Calculated properties

Calculations on matlockite-type lead fluoroiodide with r2SCAN+rVV10 yield a mass density of 7.43 g cm⁻³, a decomposition energy ΔE_d (compound minus competing phases) of -15 meV per atom and an E_coh of 3.50 eV/atom.

With r2SCAN+rVV10, we obtain for Pb₂TeSe (space group No. 166) a mass density of 8.20 g cm⁻³, a decomposition energy ΔE_d (compound minus competing phases) of 8 meV per atom and an E_coh of 3.42 eV/atom.

Calculations on NbRuNa₂O₆ (space group No. 14) with r2SCAN yield a mass density of 4.95 g cm⁻³, a decomposition energy ΔE_d (compound minus competing phases) of 10 meV per atom and an E_coh of 5.26 eV/atom.

Calculations on RaHBr (space group No. 62) with r2SCAN yield a mass density of 6.21 g cm⁻³, a decomposition energy ΔE_d (compound minus competing phases) of 29 meV per atom and an E_coh of 3.28 eV/atom.